| compound | symmetry | case | functional | remark | result |
|---|---|---|---|---|---|
| O16 Sn7 Ti1 | Immm | interstitial O | r²SCAN with HSE06 band edges | further charges may be stable | zero-phonon line (ZPL) for hole capture at q = -2 2.78 eV; Franck-Condon shift dFC for capture of a hole by a center of charge -2 1.52 eV; mean phonon energy ħω for hole capture at q = -2 40 meV; lower limit of the Huang-Rhys parameter for hole capture at q = -2 37.6; classical energy barrier for hole capture by multiphonon emission at charge -2 0.26 eV; peak photon energy emitted if hole capture by the -2 charge state is radiative 1.26 eV |
| SrTiSiO5 | C2/c | Al on Si's site | r²SCAN with HSE06 band edges | - | zero-phonon transition energy for electron capture by the q = 0 defect 3.45 eV; relaxation energy for electron capture in charge state 0 1.47 eV; mean energy of the phonons coupled to electron capture by a center of charge 0 64 meV; lower limit of the Huang-Rhys parameter for electron capture at q = 0 23.2; classical barrier for nonradiative electron capture in the 0 charge state 0.66 eV; PL band maximum ħω_max for radiative capture of a CBM electron in charge state 0 1.97 eV |
| Cd1 Cu1 Ga1 S3 | Cm | Cu-on-Ga antisite | r²SCAN with HSE06 band edges | further charges may be stable | zero-phonon transition energy for electron capture by the q = 0 defect 1.01 eV; relaxation energy for electron capture in charge state 0 0.07 eV; PL band maximum ħω_max for radiative capture of a CBM electron in charge state 0 0.94 eV; PL band width W(300 K) for electron capture by the 0 state 0.14 eV |
| Ba1 O2 Sr1 | R3̄m | N dopant on an O site | r²SCAN with HSE06 band edges | - | zero-phonon line (ZPL) for hole capture at q = -1 2.46 eV; Franck-Condon shift dFC for capture of a hole by a center of charge -1 0.80 eV; mean phonon energy ħω for hole capture at q = -1 36 meV; lower limit of the Huang-Rhys parameter for hole capture at q = -1 22.4; classical energy barrier for hole capture by multiphonon emission at charge -1 0.86 eV; peak photon energy emitted if hole capture by the -1 charge state is radiative 1.66 eV |
| Cu2Ga2SeS3 | C2 | Se vacancy | r²SCAN with HSE06 band edges | - | zero-phonon line (ZPL) for hole capture at q = -1 1.52 eV; Franck-Condon shift dFC for capture of a hole by a center of charge -1 0.47 eV; mean phonon energy ħω for hole capture at q = -1 12 meV; classical energy barrier for hole capture by multiphonon emission at charge -1 0.59 eV; peak photon energy emitted if hole capture by the -1 charge state is radiative 1.05 eV; PL FWHM (300 K, hole capture, initial charge -1) 0.37 eV |
| monoclinic As2Se3 | P21/c | Sn on As's site, site 4e at 0.37 0.2 0.76 | r²SCAN+rVV10 with HSE06 band edges | - | zero-phonon transition energy for electron capture by the q = 0 defect 1.22 eV; relaxation energy for electron capture in charge state 0 0.39 eV; mean energy of the phonons coupled to electron capture by a center of charge 0 17 meV; lower limit of the Huang-Rhys parameter for electron capture at q = 0 23.4; classical barrier for nonradiative electron capture in the 0 charge state 0.45 eV; PL band maximum ħω_max for radiative capture of a CBM electron in charge state 0 0.83 eV |
| Hf2 N2 S1 | Immm | interstitial S | r²SCAN with HSE06 band edges | further charges may be stable | zero-phonon line (ZPL) for hole capture at q = -2 1.68 eV; Franck-Condon shift dFC for capture of a hole by a center of charge -2 1.20 eV |
| KNaSmTaO5 | P4/nmm | Ni on Ta's site | r²SCAN with HSE06 band edges | further charges may be stable | zero-phonon line (ZPL) for hole capture at q = -2 2.72 eV; Franck-Condon shift dFC for capture of a hole by a center of charge -2 1.12 eV; mean phonon energy ħω for hole capture at q = -2 53 meV; lower limit of the Huang-Rhys parameter for hole capture at q = -2 21.2; classical energy barrier for hole capture by multiphonon emission at charge -2 0.58 eV; peak photon energy emitted if hole capture by the -2 charge state is radiative 1.61 eV |
| H6 Hf1 K2 | P6̄2m | Al dopant on a Hf site | r²SCAN with HSE06 band edges | - | zero-phonon line (ZPL) for hole capture at q = -1 2.61 eV; Franck-Condon shift dFC for capture of a hole by a center of charge -1 1.12 eV; mean phonon energy ħω for hole capture at q = -1 72 meV; lower limit of the Huang-Rhys parameter for hole capture at q = -1 15.7; classical energy barrier for hole capture by multiphonon emission at charge -1 0.49 eV; peak photon energy emitted if hole capture by the -1 charge state is radiative 1.48 eV |
| tetradymite-type Bi₂Te₂Se | R3̄m | Se-on-Bi antisite | r²SCAN+rVV10 with HSE06 band edges | - | zero-phonon transition energy for electron capture by the q = +1 defect 0.42 eV; relaxation energy for electron capture in charge state +1 0.49 eV; mean energy of the phonons coupled to electron capture by a center of charge +1 7 meV; lower limit of the Huang-Rhys parameter for electron capture at q = +1 69.3; classical barrier for nonradiative electron capture in the +1 charge state 0.00 eV |
| Ca1 F5 In1 | C2/c | Li dopant on a Ca site | r²SCAN with HSE06 band edges | further charges may be stable | zero-phonon transition energy for electron capture by the q = 0 defect 4.38 eV; relaxation energy for electron capture in charge state 0 2.22 eV; mean energy of the phonons coupled to electron capture by a center of charge 0 34 meV; lower limit of the Huang-Rhys parameter for electron capture at q = 0 66.1; classical barrier for nonradiative electron capture in the 0 charge state 0.52 eV; PL band maximum ħω_max for radiative capture of a CBM electron in charge state 0 2.16 eV |
| Hf2 Pt4 Sb4 Zr1 | I4̄2m | C dopant on a Sb site, 4e site (0, 0, 0.27) | r²SCAN with HSE06 band edges | - | zero-phonon transition energy for electron capture by the q = 0 defect 0.81 eV; relaxation energy for electron capture in charge state 0 0.28 eV; mean energy of the phonons coupled to electron capture by a center of charge 0 12 meV; lower limit of the Huang-Rhys parameter for electron capture at q = 0 23.5; classical barrier for nonradiative electron capture in the 0 charge state 0.24 eV; PL band maximum ħω_max for radiative capture of a CBM electron in charge state 0 0.52 eV |
| antifluorite potassium telluride | - | F dopant on a Te site | r²SCAN+rVV10 with HSE06 band edges | - | zero-phonon line (ZPL) for hole capture at q = 0 2.07 eV; Franck-Condon shift dFC for capture of a hole by a center of charge 0 0.51 eV; mean phonon energy ħω for hole capture at q = 0 15 meV; lower limit of the Huang-Rhys parameter for hole capture at q = 0 33.8; classical energy barrier for hole capture by multiphonon emission at charge 0 1.19 eV; peak photon energy emitted if hole capture by the 0 charge state is radiative 1.56 eV |
| C10Cl8 | P21/c | Se on Cl's site, site 4e at 0.47 0.5 0.16 | r²SCAN+rVV10 with HSE06 band edges | - | zero-phonon line (ZPL) for hole capture at q = -1 1.76 eV; Franck-Condon shift dFC for capture of a hole by a center of charge -1 0.07 eV; peak photon energy emitted if hole capture by the -1 charge state is radiative 1.70 eV; PL FWHM (300 K, hole capture, initial charge -1) 0.14 eV |
| silicon disulfide | P2₁/c | Al dopant on a Si site | r²SCAN+rVV10 with HSE06 band edges | further charges may be stable | zero-phonon transition energy for electron capture by the q = 0 defect 2.92 eV; relaxation energy for electron capture in charge state 0 0.40 eV; mean energy of the phonons coupled to electron capture by a center of charge 0 53 meV; lower limit of the Huang-Rhys parameter for electron capture at q = 0 7.7; classical barrier for nonradiative electron capture in the 0 charge state 3.92 eV; PL band maximum ħω_max for radiative capture of a CBM electron in charge state 0 2.52 eV |
| tungsten oxytetrabromide | I4 | O-on-Br antisite | r²SCAN+rVV10 with HSE06 band edges | - | zero-phonon line (ZPL) for hole capture at q = -1 0.99 eV; Franck-Condon shift dFC for capture of a hole by a center of charge -1 0.33 eV; mean phonon energy ħω for hole capture at q = -1 23 meV; lower limit of the Huang-Rhys parameter for hole capture at q = -1 14.5; classical energy barrier for hole capture by multiphonon emission at charge -1 0.33 eV; peak photon energy emitted if hole capture by the -1 charge state is radiative 0.66 eV |
| Al10 B12 Ba8 O41 | P1̄ | N dopant on an O site, crystallographic site 2i, (x, y, z) = (0.2, 0.85, 0.33) | r²SCAN with HSE06 band edges | further charges may be stable | zero-phonon transition energy for electron capture by the q = 0 defect 3.53 eV; relaxation energy for electron capture in charge state 0 1.24 eV; mean energy of the phonons coupled to electron capture by a center of charge 0 93 meV; lower limit of the Huang-Rhys parameter for electron capture at q = 0 13.3; classical barrier for nonradiative electron capture in the 0 charge state 1.05 eV; PL band maximum ħω_max for radiative capture of a CBM electron in charge state 0 2.28 eV |
| kyanite (Al₂SiO₅) | P1̄ | B dopant on a Si site, crystallographic site 2i, (x, y, z) = (0.21, 0.7, 0.07) | HSE06 | further charges may be stable | zero-phonon transition energy for electron capture by the q = 0 defect 6.23 eV; relaxation energy for electron capture in charge state 0 1.77 eV; mean energy of the phonons coupled to electron capture by a center of charge 0 87 meV; lower limit of the Huang-Rhys parameter for electron capture at q = 0 20.3; classical barrier for nonradiative electron capture in the 0 charge state 2.80 eV; PL band maximum ħω_max for radiative capture of a CBM electron in charge state 0 4.46 eV |
| Sm(SeO3)Cl | Pnma | N on O's site, site 8d at 0.14 0.58 0.07 | r²SCAN with HSE06 band edges | - | zero-phonon transition energy for electron capture by the q = 0 defect 3.74 eV; relaxation energy for electron capture in charge state 0 1.13 eV; mean energy of the phonons coupled to electron capture by a center of charge 0 49 meV; lower limit of the Huang-Rhys parameter for electron capture at q = 0 23.2; PL band maximum ħω_max for radiative capture of a CBM electron in charge state 0 2.62 eV |
| CsTmZnTe3 | Cmcm | Mg on Tm's site | r²SCAN+rVV10 with HSE06 band edges | further charges may be stable | zero-phonon transition energy for electron capture by the q = 0 defect 1.83 eV; relaxation energy for electron capture in charge state 0 0.76 eV; mean energy of the phonons coupled to electron capture by a center of charge 0 14 meV; lower limit of the Huang-Rhys parameter for electron capture at q = 0 54.4; classical barrier for nonradiative electron capture in the 0 charge state 0.38 eV; PL band maximum ħω_max for radiative capture of a CBM electron in charge state 0 1.07 eV |
| ternary skutterudite Ge₃Ir₂S₃ | - | Cl dopant on a S site, Wyck. 18f, x/a = 0.03, y/b = 0.19, z/c = 0.83 | r²SCAN with HSE06 band edges | - | zero-phonon line (ZPL) for hole capture at q = -1 0.93 eV; Franck-Condon shift dFC for capture of a hole by a center of charge -1 0.43 eV; mean phonon energy ħω for hole capture at q = -1 20 meV; lower limit of the Huang-Rhys parameter for hole capture at q = -1 21.5; classical energy barrier for hole capture by multiphonon emission at charge -1 0.14 eV; peak photon energy emitted if hole capture by the -1 charge state is radiative 0.50 eV |
| O9 V2 Zn4 | P2₁ | Al dopant on a Zn site, 2a site at (0.28, 0.7, 0.39) | r²SCAN with HSE06 band edges | further charges may be stable | zero-phonon line (ZPL) for hole capture at q = 0 2.96 eV; Franck-Condon shift dFC for capture of a hole by a center of charge 0 0.80 eV; mean phonon energy ħω for hole capture at q = 0 76 meV; lower limit of the Huang-Rhys parameter for hole capture at q = 0 10.6; classical energy barrier for hole capture by multiphonon emission at charge 0 1.45 eV; peak photon energy emitted if hole capture by the 0 charge state is radiative 2.16 eV |
| CaFe2O4-type strontium yttrium oxide | - | interstitial Y | DD-RSH-CAM | - | zero-phonon line (ZPL) for hole capture at q = +2 5.62 eV; Franck-Condon shift dFC for capture of a hole by a center of charge +2 1.07 eV; peak photon energy emitted if hole capture by the +2 charge state is radiative 4.55 eV; PL FWHM (300 K, hole capture, initial charge +2) 0.66 eV |
| Cu2 S3 Si1 Te1 Zn1 | Cm | Si vacancy | r²SCAN with HSE06 band edges | further charges may be stable | zero-phonon transition energy for electron capture by the q = +1 defect 1.28 eV; relaxation energy for electron capture in charge state +1 0.49 eV; mean energy of the phonons coupled to electron capture by a center of charge +1 21 meV; lower limit of the Huang-Rhys parameter for electron capture at q = +1 23.8; classical barrier for nonradiative electron capture in the +1 charge state 0.31 eV; PL band maximum ħω_max for radiative capture of a CBM electron in charge state +1 0.78 eV |